CaAuZn₂ (space group R3m) was studied in LDA, where its resistivity times mean free path, ρλ (in the basal plane) equals 8.940 10⁻¹⁶ Ω m² and its resistivity times mean free path, ρλ (along c) equals 13.09 10⁻¹⁶ Ω m².